DFT results

Compound & Method & Remark & Result \\
\hline
Yb/α-Ga$_2$O$_3$ (0001) stack & r2SCAN with HSE06 band edges & this method failed its lab check & electron barrier -0.32 eV; hole barrier 4.94 eV \\
Rh (001)–ZnF$_2$ (100) interface & r2SCAN+rVV10 with HSE06 band edges & - & electron barrier 2.11 eV \\
PtSi (011) [Pnma] contact on BN (0001) [P6$_3$/mmc] & r2SCAN+rVV10 with HSE06 band edges & this method failed a lab check: a barrier's change between two metals on one substrate & electron barrier 3.39 eV; hole barrier 2.13 eV \\
LaZn (110) [Pm-3m] contact on AlInN$_2$ (100) [Pmc2$_1$] [wurtzite (11-20)] & r2SCAN+rVV10 with HSE06 band edges & this method failed a lab check: a barrier's change between two metals on one substrate & electron barrier 0.88 eV; hole barrier 1.64 eV \\
YIn$_3$/Si (111) stack & r2SCAN with HSE06 band edges & this method failed its lab check & electron barrier 0.26 eV; hole barrier 0.86 eV \\
LuB$_2$/AlSb (001) stack & r2SCAN with HSE06 band edges & this method failed its lab check & electron barrier 0.91 eV; hole barrier 0.66 eV \\
Mo8P5 on Ge(001) & r2SCAN with HSE06 band edges & this method failed its lab check & electron barrier 0.75 eV; hole barrier -0.10 eV \\
MoSi$_2$/GaSb (001) stack & r2SCAN with HSE06 band edges & this method failed a lab check: a barrier's change between two contacts on one III–V crystal; this method failed a lab check: a barrier's change between two nitrides or other such compounds on Si or Ge & electron barrier 0.518 eV; hole barrier 0.0194 eV \\
TaRu (101) [P4/mmm] contact on InSb (100) [F-43m] & r2SCAN+rVV10 with HSE06 band edges & this method failed a lab check: a barrier's change between two metals on one substrate & electron barrier 0.00888 eV; hole barrier 0.0799 eV \\
Ta$_2$B (101) [I4/mcm] contact on BAs (110) [F-43m] & r2SCAN+rVV10 with HSE06 band edges & this method failed a lab check: a barrier's change between two metals on one substrate & electron barrier 1.13 eV; hole barrier 0.619 eV \\
Sc5Si3 on Si(001) & r2SCAN with HSE06 band edges & this method failed its lab check & electron barrier 0.17 eV; hole barrier 0.95 eV \\
Pd (100) [Fm-3m] contact on InGa$_3$N$_4$ (010) [Cm] [wurtzite (11-20)] & r2SCAN+rVV10 with HSE06 band edges & this method failed a lab check: a barrier's change between two metals on one substrate & electron barrier 0.718 eV; hole barrier 1.47 eV \\
R-3m PtCoO2(11-20) on Cmc21 Si2N2O(010), fit 2 & r2SCAN+rVV10 with HSE06 band edges & this method failed a lab check: a barrier's change between two metals on one substrate & electron barrier 4.66 eV; hole barrier 1.99 eV \\
LaZn (110) [Pm-3m] contact on HfZrO$_4$ (10-2) [P2$_1$] [ferroelectric hafnia (210)] & r2SCAN+rVV10 with HSE06 band edges & this method failed a lab check: a barrier's change between two metals on one substrate & electron barrier 1.07 eV; hole barrier 4.65 eV \\
Au (111) [Fm-3m] contact on Na$_2$Te (111) [Fm-3m] & r2SCAN+rVV10 with HSE06 band edges & this method failed a lab check: a barrier's change between two metals on one substrate & electron barrier 1.37 eV; hole barrier 1.35 eV \\
Ta(110) on Hf-ended SrHfO3(101) (orthorhombic perovskite structure) & r2SCAN+rVV10 with HSE06 band edges & - & electron barrier 1.91 eV \\
CuAl/β-Ga$_2$O$_3$ (001) stack & r2SCAN with HSE06 band edges & this method failed its lab check & electron barrier 0.01 eV; hole barrier 4.17 eV \\
Pt$_3$Te$_4$/AlGaN$_2$ (0001) stack & r2SCAN with HSE06 band edges & this method failed its lab check & electron barrier 1.35 eV; hole barrier 2.84 eV \\
a-Hf$_{0.8}$Ga$_{0.2}$O$_{1.9}$ on top of 4H-SiC & r2SCAN with hybrid band edges & a learned potential made the glass; this method failed a lab check: barrier for electrons & electron barrier 0.536 eV \\
TaB$_2$/In$_2$AsP (001) stack & r2SCAN with HSE06 band edges & this method failed a lab check: a barrier's change between two contacts on one III–V crystal; this method failed a lab check: a barrier's change between two nitrides or other such compounds on Si or Ge & electron barrier -0.08 eV; hole barrier 0.83 eV \\
P-6m2 WC(10-10) on Pnma BaI2(100) & r2SCAN+rVV10 with HSE06 band edges & this method failed a lab check: a barrier's change between two metals on one substrate & electron barrier 2.51 eV; hole barrier 1.38 eV \\
Nd (0001) [P6$_3$/mmc] contact on NdAlO$_3$ (0001) [R-3c] & r2SCAN+rVV10 with HSE06 band edges & this method failed a lab check: a barrier's change between two metals on one substrate; 4f levels left out & electron barrier 1.29 eV; hole barrier 4.38 eV \\
NbGa$_3$/Si (110) stack & r2SCAN with HSE06 band edges & this method failed its lab check & electron barrier 0.46 eV; hole barrier 0.66 eV \\
NbH$_2$/4H-SiC (0001) stack & r2SCAN with HSE06 band edges & this method failed its lab check & electron barrier 0.71 eV; hole barrier 2.42 eV \\